Q: What does r²SCAN+rVV10 give for GeP3 (germanium triphosphide) in R-3m, no. 166?
A: The vibrational entropy at 50 K is 6.8 J/(mol K), the vibrational entropy at 100 K is 27.2 J/(mol K), the vibrational entropy at 200 K is 69.2 J/(mol K), the vibrational entropy at 298 K is 102.0 J/(mol K), the vibrational entropy at 600 K is 166.8 J/(mol K) and the vibrational entropy at 1000 K is 216.4 J/(mol K).

Task: estimate the r2SCAN meta-GGA result for parakeldyshite (Na2ZrSi2O7).
Answer: vibrational entropy at 50 K 13 J/(mol K), vibrational entropy at 100 K 54 J/(mol K), vibrational entropy at 200 K 144 J/(mol K), vibrational entropy at 298 K 221 J/(mol K), vibrational entropy at 600 K 389 J/(mol K) and vibrational entropy at 1000 K 532 J/(mol K)

Task: estimate the r²SCAN+rVV10 result for AgGaGeSe4 in I-4, no. 82.
Answer: vibrational entropy at 50 K 44.1 J/(mol K), vibrational entropy at 100 K 107.8 J/(mol K), vibrational entropy at 200 K 203.7 J/(mol K), vibrational entropy at 298 K 268.1 J/(mol K), vibrational entropy at 600 K 386.4 J/(mol K) and vibrational entropy at 1000 K 474.6 J/(mol K)

Task: estimate the r2SCAN meta-GGA result for HfFeIrGa in F-43m.
Answer: vibrational entropy at 50 K 9.6 J/(mol K), vibrational entropy at 100 K 39.6 J/(mol K), vibrational entropy at 200 K 93.2 J/(mol K), vibrational entropy at 298 K 130.0 J/(mol K), vibrational entropy at 600 K 197.6 J/(mol K) and vibrational entropy at 1000 K 248.0 J/(mol K)

Q: What does r2SCAN meta-GGA give for PdPtS2 in Pmmm, no. 47?
A: The vibrational entropy at 50 K is 12.4 J/(mol K), the vibrational entropy at 100 K is 36.0 J/(mol K), the vibrational entropy at 200 K is 78.4 J/(mol K), the vibrational entropy at 298 K is 111.2 J/(mol K), the vibrational entropy at 600 K is 175.6 J/(mol K) and the vibrational entropy at 1000 K is 225.6 J/(mol K).

Q: What does r2SCAN meta-GGA give for LaAs2P in Pm, no. 6?
A: The vibrational entropy at 50 K is 15.6 J/(mol K), the vibrational entropy at 100 K is 49.6 J/(mol K), the vibrational entropy at 200 K is 103.6 J/(mol K), the vibrational entropy at 298 K is 139.6 J/(mol K), the vibrational entropy at 600 K is 207.2 J/(mol K) and the vibrational entropy at 1000 K is 257.6 J/(mol K).

Task: estimate the r²SCAN+U result for MnCr2F8 in I-42m.
Answer: vibrational entropy at 50 K 12 J/(mol K), vibrational entropy at 100 K 53 J/(mol K), vibrational entropy at 200 K 150 J/(mol K), vibrational entropy at 298 K 232 J/(mol K), vibrational entropy at 600 K 403 J/(mol K) and vibrational entropy at 1000 K 538 J/(mol K)

Q: What does r2SCAN meta-GGA give for BaGeO3 (barium metagermanate) in P2_12_12_1, no. 19?
A: The vibrational entropy at 50 K is 15.5 J/(mol K), the vibrational entropy at 100 K is 43.0 J/(mol K), the vibrational entropy at 200 K is 89.5 J/(mol K), the vibrational entropy at 298 K is 125.5 J/(mol K), the vibrational entropy at 600 K is 200.5 J/(mol K) and the vibrational entropy at 1000 K is 261.5 J/(mol K).

As measured, NbO2 (I41/a) has a standard entropy of 54.52 J/(mol K) (298 K).
Q: What does r2SCAN meta-GGA give for NbO2 (niobium(IV) oxide) in P2_1/c, no. 14?
A: The vibrational entropy at 50 K is 2.1 J/(mol K), the vibrational entropy at 100 K is 10.5 J/(mol K), the vibrational entropy at 200 K is 33.3 J/(mol K), the vibrational entropy at 298 K is 53.4 J/(mol K), the vibrational entropy at 600 K is 98.4 J/(mol K) and the vibrational entropy at 1000 K is 134.7 J/(mol K).

Task: estimate the r2SCAN meta-GGA result for YPt5Al2 in I4/mmm, no. 139.
Answer: vibrational entropy at 50 K 35.2 J/(mol K), vibrational entropy at 100 K 105.6 J/(mol K), vibrational entropy at 200 K 212.8 J/(mol K), vibrational entropy at 298 K 285.6 J/(mol K), vibrational entropy at 600 K 420.0 J/(mol K) and vibrational entropy at 1000 K 520.8 J/(mol K)

Q: What does r2SCAN meta-GGA give for Ca2WN3 in P-1, no. 2?
A: The vibrational entropy at 50 K is 10.2 J/(mol K), the vibrational entropy at 100 K is 37.2 J/(mol K), the vibrational entropy at 200 K is 92.4 J/(mol K), the vibrational entropy at 298 K is 135.6 J/(mol K), the vibrational entropy at 600 K is 226.8 J/(mol K) and the vibrational entropy at 1000 K is 299.4 J/(mol K).

Task: estimate the r²SCAN+rVV10 result for MnIn2Se2S2 in C2.
Answer: vibrational entropy at 50 K 39.9 J/(mol K), vibrational entropy at 100 K 97.3 J/(mol K), vibrational entropy at 200 K 189.0 J/(mol K), vibrational entropy at 298 K 252.0 J/(mol K), vibrational entropy at 600 K 369.6 J/(mol K) and vibrational entropy at 1000 K 457.8 J/(mol K)

Task: estimate the r²SCAN+rVV10 result for C4H4O4 in Pc, no. 7.
Answer: vibrational entropy at 50 K 18 J/(mol K), vibrational entropy at 100 K 49 J/(mol K), vibrational entropy at 200 K 101 J/(mol K), vibrational entropy at 298 K 143 J/(mol K), vibrational entropy at 600 K 252 J/(mol K) and vibrational entropy at 1000 K 364 J/(mol K)

Task: estimate the r2SCAN meta-GGA result for Sc3O2F5 in Pnma, no. 62.
Answer: vibrational entropy at 50 K 6 J/(mol K), vibrational entropy at 100 K 34 J/(mol K), vibrational entropy at 200 K 113 J/(mol K), vibrational entropy at 298 K 185 J/(mol K), vibrational entropy at 600 K 338 J/(mol K) and vibrational entropy at 1000 K 461 J/(mol K)

Task: estimate the r2SCAN meta-GGA result for Bi6SeO12 in R-3.
Answer: vibrational entropy at 50 K 65 J/(mol K), vibrational entropy at 100 K 171 J/(mol K), vibrational entropy at 200 K 361 J/(mol K), vibrational entropy at 298 K 507 J/(mol K), vibrational entropy at 600 K 806 J/(mol K) and vibrational entropy at 1000 K 1041 J/(mol K)

Q: What does r²SCAN+rVV10 give for Ba3Si2As4 in C2/c, no. 15?
A: The vibrational entropy at 50 K is 53.1 J/(mol K), the vibrational entropy at 100 K is 137.7 J/(mol K), the vibrational entropy at 200 K is 260.1 J/(mol K), the vibrational entropy at 298 K is 341.1 J/(mol K), the vibrational entropy at 600 K is 492.3 J/(mol K) and the vibrational entropy at 1000 K is 605.7 J/(mol K).